DFT results

r²SCAN gives CsPtCuH6 in P312 a mn* parallel to the (001) plane of 0.52 m₀ and an electron effective mass along c of 3.1 m₀. r²SCAN gives orthorhombic RbOH·H₂O in Cmc2₁, orthorhombic an electron effective mass along c of 0.44 m₀, an effective electron mass in the a direction of 0.46 m₀ and an electron effective mass me* along the b direction of 0.47 m₀. r²SCAN+U predicts that monoclinic TaNiLaSrO₆ in Cm, monoclinic has an electron effective mass along c of 1.2 m₀ and an electron effective mass me* along the b direction of 12 m₀. r²SCAN+rVV10 gives C10H10ClNO4 in P21/m an electron effective mass me* along the b direction of 2.5 m₀. r²SCAN gives triclinic AgKHF₆ in P1, triclinic an electron effective mass along c of 18 m₀. r²SCAN predicts that Na2Li3AuO4 in C2/m has a conduction-band effective mass at 8° from [101] of 0.70 m₀, an electron effective mass me* along the b direction of 2.1 m₀ and a conduction-band effective mass at 5° from [101̄] of 6.1 m₀. r²SCAN gives CaMgVO4F in C2/c an effective mass of conduction electrons along a direction inclined 7° to the reciprocal lattice vector a* of 4.3 m₀, a conduction-band effective mass at 7° from the c axis of 7.0 m₀ and an electron effective mass me* along the b direction of 7.4 m₀. r²SCAN+rVV10 gives monoclinic SnBiAgTe₃ in P2₁/m, monoclinic an electron m* at 5° relative to the a axis of 0.19 m₀, an electron effective mass me* along the b direction of 0.22 m₀ and an electron m* at 5° relative to the a–b plane normal of 1.1 m₀.